First-principles data

crystal & space group & case & experimental value & method & remark & result \\
\hline
L12 TaRh3 & Pm-3m & -2.4% uniaxial strain along [110] & - & PBEsol+DMFT & - & electronic specific heat coefficient 5.208 mJ/(mol K²) \\
orthorhombic NiPdSi$_{2}$ & Pmc2$_{1}$ & - & - & r2SCAN, harmonic, at constant volume & - & lattice specific heat at 298 K in the harmonic approximation (r2SCAN) 88.8 J/(mol K) \\
TiCo6Ga5 & Cmmm & - & - & DFT (r2SCAN) & - & energy above the convex hull 5 meV atom⁻¹; cohesion energy 4.23 eV atom⁻¹; DOS at E$_{F}$ 0.28 per eV per atom; γ$_{bare}$ 7.8 mJ/(mol K²); mass density 8.74 g/cc \\
TaWMoCr & F-43m & - & - & DFT (r2SCAN) & - & energy above the convex hull 133 meV atom⁻¹; cohesion energy 6.25 eV atom⁻¹; DOS at E$_{F}$ 0.54 per eV per atom; γ$_{bare}$ 5.12 mJ/(mol K²); mass density 14.02 g/cc; formation energy with SOC 0.012 eV atom⁻¹ \\
monoclinic Na$_{2}$PdP$_{2}$O$_{7}$ & C2/c & - & - & DFT (r2SCAN) & - & isochoric molar heat capacity at 50 K 35 J/(mol K); isochoric molar heat capacity at 100 K 90 J/(mol K); isochoric molar heat capacity at 200 K 162 J/(mol K); isochoric molar heat capacity at 298 K 204 J/(mol K); isochoric molar heat capacity at 600 K 262 J/(mol K); isochoric molar heat capacity at 1000 K 284 J/(mol K) \\
monoclinic ScV$_{5}$Ge$_{5}$ & C2/m & - & - & DFT (r2SCAN) & - & energy above the convex hull 16 meV atom⁻¹; cohesion energy 4.73 eV atom⁻¹; DOS at E$_{F}$ 0.54 per eV per atom; γ$_{bare}$ 14.0 mJ/(mol K²); mass density 6.73 g/cc \\
tetragonal CoPdZn$_{2}$ & P4/mmm & (110) surface plane, slab thickness = 8.2 Å & - & PBEsol+DMFT & - & electronic specific heat coefficient 36.064 mJ/(mol K²) \\
triclinic K$_{5}$Np$_{2}$F$_{12}$ & P$\bar{1}$ & - & - & r2SCAN+U & - & energy above the convex hull 48 meV atom⁻¹; DOS at E$_{F}$ 0.46 per eV per atom; γ$_{bare}$ 20.7 mJ/(mol K²); mass density 4.31 g/cc; electronic density of states N(E$_{F}$) with SO coupling 0.51 per eV per atom \\
cubic Mg$_{6}$AlO$_{8}$ & Fm$\bar{3}$m & - & - & DFT (r2SCAN) & - & energy above the convex hull 111 meV atom⁻¹; cohesion energy 5.27 eV atom⁻¹; DOS at E$_{F}$ 0.39 per eV per atom; γ$_{bare}$ 13.8 mJ/(mol K²); mass density 3.43 g/cc \\
monoclinic Ti$_{3}$Cu$_{2}$Zn & P2/m & - & - & DFT (r2SCAN) & - & energy above the convex hull 32 meV atom⁻¹; cohesion energy 4.04 eV atom⁻¹; DOS at E$_{F}$ 0.55 per eV per atom; γ$_{bare}$ 7.80 mJ/(mol K²); mass density 6.37 g/cc \\
Ba3Hf2MoO9 & C2/m & - & - & r2SCAN+U & - & isochoric molar heat capacity at 50 K 68 J/(mol K); isochoric molar heat capacity at 100 K 160 J/(mol K); isochoric molar heat capacity at 200 K 262 J/(mol K); isochoric molar heat capacity at 298 K 309 J/(mol K); isochoric molar heat capacity at 600 K 354 J/(mol K); isochoric molar heat capacity at 1000 K 366 J/(mol K) \\
rhombohedral MgPd$_{2}$In$_{4}$ & R$\bar{3}$m & - & - & DFT (r2SCAN) & - & energy above the convex hull 67 meV atom⁻¹; cohesion energy 3.18 eV atom⁻¹; DOS at E$_{F}$ 0.40 per eV per atom; γ$_{bare}$ 6.58 mJ/(mol K²); mass density 7.26 g/cc \\
monoclinic Au$_{3}$AlSn & C2/m & - & - & DFT (r2SCAN) & - & energy above the convex hull 78 meV atom⁻¹; cohesion energy 3.59 eV atom⁻¹; DOS at E$_{F}$ 0.36 per eV per atom; γ$_{bare}$ 4.25 mJ/(mol K²); mass density 11.54 g/cc; formation energy with SOC -0.177 eV atom⁻¹ \\
monoclinic Ba$_{3}$NiZn$_{3}$ & C2/m & - & - & DFT (r2SCAN) & - & energy above the convex hull 67 meV atom⁻¹; cohesion energy 2.29 eV atom⁻¹; DOS at E$_{F}$ 0.63 per eV per atom; γ$_{bare}$ 10.43 mJ/(mol K²); mass density 5.28 g/cc \\
CsCl-type TiRu & - & -3% [111] uniaxial strain & - & PBEsol+DMFT & - & electronic specific heat coefficient 1.324 mJ/(mol K²) \\
Ti2Ta4Ge3C3 & C2/c & - & - & DFT (r2SCAN) & - & energy above the convex hull 0.0 meV atom⁻¹; cohesion energy 6.97 eV atom⁻¹; DOS at E$_{F}$ 0.51 per eV per atom; γ$_{bare}$ 14.5 mJ/(mol K²); mass density 10.75 g/cc; formation energy with SOC -0.664 eV atom⁻¹ \\
alpha-titanium (Ti) & P6$_{3}$/mmc & - & Sommerfeld coefficient 3.3 mJ/(mol K²) (normal state) & PBEsol+DMFT & - & electronic specific heat coefficient 2.693 mJ/(mol K²) \\
tetragonal tungsten digermanide (WGe$_{2}$) & I4/mmm & - & - & DFT (r2SCAN) & - & phonon entropy at 50 K 5.4 J/(mol K); phonon entropy at 100 K 26.7 J/(mol K); phonon entropy at 200 K 66.0 J/(mol K); phonon entropy at 298 K 93.3 J/(mol K); phonon entropy at 600 K 143.7 J/(mol K); phonon entropy at 1000 K 181.5 J/(mol K) \\
orthorhombic CaIrGaAl & Cmc2$_{1}$ & - & - & DFT (r2SCAN) & - & energy above the convex hull 71 meV atom⁻¹; cohesion energy 4.62 eV atom⁻¹; DOS at E$_{F}$ 0.46 per eV per atom; γ$_{bare}$ 4.36 mJ/(mol K²); mass density 6.93 g/cc; formation energy with SOC -0.705 eV atom⁻¹ \\
HfO2 & C2/m & - & HfO2 (hafnia): standard entropy 14.18 cal/(mol K) (298.15 K); HfO2 (phase not stated): linear thermal expansion coefficient 5.8 10⁻⁶/K (293 to 1273 K), heat capacity 60.25 J/(mol K) (298.15 K) & PET-OMAD-S (machine-learned potential) & - & softest optical mode frequency at q = 0 (negative if unstable) 74.89 cm⁻¹; average linear thermal expansion coefficient at 300 K 1.477 10⁻⁶/K; mode-averaged Grüneisen parameter at T = 300 K 0.350; C$_{p}$ at 300 K 58.23 J/(mol K); S_298.15 63.81 J/(mol K) \\
rhombohedral Ca$_{2}$Cu$_{5}$Al$_{12}$ & R$\bar{3}$m & - & - & DFT (r2SCAN) & - & energy above the convex hull 89 meV atom⁻¹; cohesion energy 3.73 eV atom⁻¹; DOS at E$_{F}$ 0.33 per eV per atom; γ$_{bare}$ 14.6 mJ/(mol K²); mass density 3.88 g/cc \\
cubic MgY$_{2}$Ag & Fm$\bar{3}$m & - & - & DFT (r2SCAN) & - & softest optical mode frequency at q = 0 (negative if unstable) 70.66 cm⁻¹; average linear thermal expansion coefficient at 300 K 14.31 10⁻⁶/K; mode-averaged Grüneisen parameter at T = 300 K 1.475; C$_{p}$ at 300 K 100.64 J/(mol K); S_298.15 174.28 J/(mol K) \\
ZrPtGa2 & Cmcm & - & - & DFT (r2SCAN) & - & energy above the convex hull 1 meV atom⁻¹; cohesion energy 5.12 eV atom⁻¹; DOS at E$_{F}$ 0.33 per eV per atom; γ$_{bare}$ 3.12 mJ/(mol K²); mass density 10.52 g/cc; formation energy with SOC -0.853 eV atom⁻¹ \\
Fe3Cu & P63/mmc & - & - & PBEsol+DMFT & - & electronic specific heat coefficient 153.00 mJ/(mol K²) \\
ScVCo2Sb2 & Pmn21 & - & - & DFT (r2SCAN) & - & isochoric molar heat capacity at 50 K 26.4 J/(mol K); isochoric molar heat capacity at 100 K 78.0 J/(mol K); isochoric molar heat capacity at 200 K 123.6 J/(mol K); isochoric molar heat capacity at 298 K 136.8 J/(mol K); isochoric molar heat capacity at 600 K 146.4 J/(mol K); isochoric molar heat capacity at 1000 K 148.2 J/(mol K) \\
monoclinic K$_{2}$ZnZrSe$_{3}$S & Pm & - & - & r2SCAN+rVV10, harmonic, at constant volume & - & lattice specific heat at 298 K in the harmonic approximation (r2SCAN) 190.4 J/(mol K) \\
amorphous Mo$_{68}$Ni$_{18}$P$_{14}$ & - & - & - & DFT (r2SCAN) & a learned potential made the glass & electronic density of states at the Fermi energy 0.73 per eV per atom; bare Sommerfeld coefficient 2.0 ×10⁻⁴ k_B/K per atom \\
tetragonal TaCo$_{2}$Ni & I$\bar{4}$m2 & applied [100]–[001] shear of +3% & - & PBEsol+DMFT & - & electronic specific heat coefficient 36.584 mJ/(mol K²) \\
cubic NbVMn$_{4}$ & F$\bar{4}$3m & - & - & DFT (r2SCAN) & - & energy above the convex hull 148 meV atom⁻¹; cohesion energy 3.95 eV atom⁻¹; DOS at E$_{F}$ 0.71 per eV per atom; γ$_{bare}$ 10.08 mJ/(mol K²); mass density 7.29 g/cc \\
Ba2AlTaO6 & Fm-3m & - & - & DFT-PBEsol & - & mean electronic dielectric constant ε$_{∞}$ 4.715; average linear thermal expansion coefficient at 300 K 8.204 10⁻⁶/K; mode-averaged Grüneisen parameter at T = 300 K 1.655; C$_{p}$ at 300 K 200.2 J/(mol K); S_298.15 203.8 J/(mol K); mean long-wavelength refractive index 2.171 \\
rhombohedral Pd$_{5}$In & R32 & keeping the Ag$_{5}$In lattice & - & PBEsol+DMFT & - & electronic specific heat coefficient 7.716 mJ/(mol K²) \\
orthorhombic YCr$_{6}$Si$_{6}$ & Amm2 & - & - & DFT (r2SCAN) & - & energy above the convex hull 110 meV atom⁻¹; cohesion energy 4.33 eV atom⁻¹; DOS at E$_{F}$ 0.42 per eV per atom; γ$_{bare}$ 12.9 mJ/(mol K²); mass density 5.15 g/cc \\